First-principles data

RPBE run on filled skutterudite LaFe₄Sb₁₂ finished: cell volume V = 794.2 Å³, number of atoms in the cell = 34
HSE06 run on NbMo₃Ru₄ (space group P-6m2) finished: cell volume V = 116.4 Å³, number of formula units Z = 1
r2SCAN+rVV10 run on Ga2SiO5 (space group Pnma) finished: cell volume V (Z = 4) = 356.8 Å³
r2SCAN run on Sn6S5 (space group C2/m) finished: cell volume V = 552.8 Å³, number of atoms in the cell = 22, volume per atom = 25.12 Å³
PBEsol run on Ca2NI (space group R-3m) finished: cell volume V (hexagonal axes, 12 atoms) = 264.2 Å³, volume per atom = 22.02 Å³
HSE06 run on HgCd₂O₃ (space group R-3m) finished: cell volume V (hexagonal axes) = 273.4 Å³, number of atoms in the cell = 18
r2SCAN+U run on Sr₃Fe₂PdO₉ (space group P-3m1) finished: cell volume V (15 atoms) = 175.5 Å³
MACE-MPA-0 (machine-learned potential) run on MgPbS₂ (space group P4/mmm) finished: cell volume V = 93.26 Å³, number of formula units Z = 1